Simulation summary

Calculations on Rb₄RhO₄ (I4/m) with HSE06 yield a calculated least direct gap of 2.69 eV.
Calculations on YFeCrO₅ (P2₁/c) with HSE06 yield a calculated least direct gap of 2.33 eV.